Computed values

With r2SCAN shifted to the HSE06 gap, we obtain for the silver magnesium zirconium fluoride Ag₂MgZr₂F₁₄ [C2/m, #12] a refractive index at long wavelengths of 1.68, an electronic permittivity of 2.81, a refractive index at 589 nm of 1.78, a birefringence at long wavelengths of 0.395, a birefringence at 589 nm of 0.580 and a Abbe number of 6.3.
With r2SCAN shifted to the HSE06 gap, we obtain for NiSi64 [P-43m] a refractive index at long wavelengths of 3.40, an electronic permittivity of 11.6, a refractive index at 589 nm of 3.87, an onset of direct absorption at 1 per μm of 1.77 eV, a computed onset above band gap of 0.78 eV and an onset of direct absorption at 10 per μm of 2.90 eV.
Calculations on TmSc₃(BO₃)₄ [P1̄, #2] with r2SCAN shifted to the HSE06 gap yield a refractive index at long wavelengths of 1.80, an electronic permittivity of 3.23, a refractive index at 589 nm of 1.82, a birefringence at long wavelengths of 0.065, a birefringence at 589 nm of 0.067 and a Abbe number of 55.
Calculations on KYb3F10 [Fm-3m] with r2SCAN shifted to the HSE06 gap yield a refractive index at long wavelengths of 1.47, an electronic permittivity of 2.17, a refractive index at 589 nm of 1.48, a Abbe number of 150, an onset of direct absorption at 1 per μm of 6.46 eV and a computed onset above band gap of 0.00 eV.
Calculations on the cesium copper gold iodide Cs₂Cu₂AuI₆ [C2/m, #12] with r2SCAN+rVV10 shifted to the HSE06 gap yield a refractive index at long wavelengths of 3.37, an electronic permittivity of 11.4, a refractive index at 589 nm of 1.69, a birefringence at long wavelengths of 2.722, a birefringence at 589 nm of 1.151 and an onset of direct absorption at 1 per μm of 0.77 eV.
With r2SCAN shifted to the HSE06 gap, we obtain for the strontium zinc oxide Sr₂ZnO₃ [Pnma, #62] a refractive index at long wavelengths of 1.89, an electronic permittivity of 3.56, a refractive index at 589 nm of 1.92, a birefringence at long wavelengths of 0.033, a birefringence at 589 nm of 0.036 and a Abbe number of 35.
With r2SCAN+U shifted to the HSE06 gap, we obtain for the lithium tin vanadium oxide Li₄SnVO₆ [C2, #5] a refractive index at long wavelengths of 1.95, an electronic permittivity of 3.81, a refractive index at 589 nm of 2.01, a birefringence at long wavelengths of 0.150, a birefringence at 589 nm of 0.174 and a Abbe number of 19.
With r2SCAN shifted to the HSE06 gap, we obtain for Na4Ga3Ge3O12(BH4) [P-43n] a refractive index at long wavelengths of 1.57, an electronic permittivity of 2.47, a refractive index at 589 nm of 1.59, a Abbe number of 48, an onset of direct absorption at 1 per μm of 5.88 eV and a computed onset above band gap of 0.31 eV.
Calculations on Sr3Cu3(PO4)4 [P21/c] with r2SCAN shifted to the HSE06 gap yield a refractive index at long wavelengths of 1.67, an electronic permittivity of 2.80, a refractive index at 589 nm of 1.70, a birefringence at long wavelengths of 0.081, a birefringence at 589 nm of 0.093 and a Abbe number of 36.
With r2SCAN shifted to the HSE06 gap, we obtain for the potassium sodium protactinium oxide KNa₃Pa₄O₁₂ [Im3̄, #204] a refractive index at long wavelengths of 1.93, an electronic permittivity of 3.73, a refractive index at 589 nm of 1.97, a Abbe number of 36, an onset of direct absorption at 1 per μm of 5.58 eV and a computed onset above band gap of 0.57 eV.
With r2SCAN+rVV10 shifted to the HSE06 gap, we obtain for the potassium cadmium bromide K₃CdBr₅ [I4/mcm, #140] a refractive index at long wavelengths of 1.74, an electronic permittivity of 3.04, a refractive index at 589 nm of 1.78, a birefringence at long wavelengths of 0.022, a birefringence at 589 nm of 0.024 and a Abbe number of 30.
Calculations on SO₂ClF [Pca2₁, #29] with r2SCAN+rVV10 shifted to the HSE06 gap yield a refractive index at long wavelengths of 1.58, an electronic permittivity of 2.51, a refractive index at 589 nm of 1.60, a birefringence at long wavelengths of 0.088, a birefringence at 589 nm of 0.094 and a Abbe number of 59.
With r2SCAN+U shifted to the HSE06 gap, we obtain for the yttrium molybdenum oxide Y₃MoO₇ [C222₁, #20] a refractive index at long wavelengths of 2.18, an electronic permittivity of 4.75, a refractive index at 589 nm of 2.17, a birefringence at long wavelengths of 0.094, a birefringence at 589 nm of 0.196 and an onset of direct absorption at 1 per μm of 1.93 eV.
With r2SCAN+rVV10 shifted to the HSE06 gap, we obtain for potassium lead tribromide [Cmcm, #63] a refractive index at long wavelengths of 2.02, an electronic permittivity of 4.07, a refractive index at 589 nm of 2.10, a birefringence at long wavelengths of 0.019, a birefringence at 589 nm of 0.032 and a Abbe number of 16.
Calculations on rubidium strontium fluoride [P4/mbm, #127] with r2SCAN shifted to the HSE06 gap yield a refractive index at long wavelengths of 1.42, an electronic permittivity of 2.02, a refractive index at 589 nm of 1.43, a birefringence at long wavelengths of 0.003, a birefringence at 589 nm of 0.003 and a Abbe number of 97.
Calculations on C₃₀H₃₉N₃O₇ [P1, #1] with r2SCAN+rVV10 shifted to the HSE06 gap yield a refractive index at long wavelengths of 1.64, an electronic permittivity of 2.68, a refractive index at 589 nm of 1.66, a birefringence at long wavelengths of 0.127, a birefringence at 589 nm of 0.139 and a Abbe number of 40.
Calculations on bismuth sulfochloride [Pnma, #62] with r2SCAN+rVV10 shifted to the HSE06 gap yield a refractive index at long wavelengths of 2.65, an electronic permittivity of 7.05, a refractive index at 589 nm of 2.88, a birefringence at long wavelengths of 0.093, a birefringence at 589 nm of 0.150 and an onset of direct absorption at 1 per μm of 2.81 eV.
Calculations on the lanthanum nickel titanium oxide La₂NiTiO₆ [P2₁/c, #14] with r2SCAN+U shifted to the HSE06 gap yield a refractive index at long wavelengths of 2.19, an electronic permittivity of 4.79, a refractive index at 589 nm of 2.25, a birefringence at long wavelengths of 0.023, a birefringence at 589 nm of 0.024 and a Abbe number of 29.
With r2SCAN+U shifted to the HSE06 gap, we obtain for olivine-type CaCoGeO₄ a refractive index at long wavelengths of 1.79, an electronic permittivity of 3.22, a refractive index at 589 nm of 1.82, a birefringence at long wavelengths of 0.064, a birefringence at 589 nm of 0.069 and a Abbe number of 42.
Calculations on C₇H₁₀O₅ [P1, #1] with r2SCAN+rVV10 shifted to the HSE06 gap yield a refractive index at long wavelengths of 1.58, an electronic permittivity of 2.49, a refractive index at 589 nm of 1.59, a birefringence at long wavelengths of 0.070, a birefringence at 589 nm of 0.074 and a Abbe number of 73.
Calculations on K₂Sb₂(SO₄)F₆ [P2₁/c, #14] with r2SCAN shifted to the HSE06 gap yield a refractive index at long wavelengths of 1.61, an electronic permittivity of 2.61, a refractive index at 589 nm of 1.64, a birefringence at long wavelengths of 0.071, a birefringence at 589 nm of 0.081 and a Abbe number of 42.
With r2SCAN+U shifted to the HSE06 gap, we obtain for Co₂Mn₃Fe(PO₄)₆ [P1, #1] a refractive index at long wavelengths of 1.94, an electronic permittivity of 3.76, a refractive index at 589 nm of 2.10, a birefringence at long wavelengths of 0.050, a birefringence at 589 nm of 0.135 and an onset of direct absorption at 1 per μm of 2.28 eV.
Calculations on the francium scandium fluoride FrScF₄ [Cmcm, #63] with r2SCAN shifted to the HSE06 gap yield a refractive index at long wavelengths of 1.49, an electronic permittivity of 2.21, a refractive index at 589 nm of 1.50, a birefringence at long wavelengths of 0.031, a birefringence at 589 nm of 0.033 and a Abbe number of 81.
With r2SCAN+rVV10 shifted to the HSE06 gap, we obtain for Tl3PO3S [P63] a refractive index at long wavelengths of 2.27, an electronic permittivity of 5.16, a refractive index at 589 nm of 2.42, a birefringence at long wavelengths of 0.094, a birefringence at 589 nm of 0.122 and a Abbe number of 11.